First-principles data

| formula | symmetry | theory | result |
|---|---|---|---|
| ordered Hf$_{0.25}$Zr$_{0.75}$P | Pm$\bar{3}$m, no. 221 | DFT (PBEsol) | lowest optical phonon at the zone centre (negative if imaginary) 87.01 cm⁻¹ |
| WC-type tantalum nitride | - | DFT (r2SCAN) | mean on site force constant (Ta) 488 N/m; mean on site force constant (N) 260 N/m |
| Ba2GaAmSe5 | P-1 | r2SCAN+rVV10 | magnetisation 0.26 T; spin polarisation at Fermi level 100 % |
| InGa5BSb7 | R3m | hybrid DFT (HSE06) | computed band gap 0.00 eV |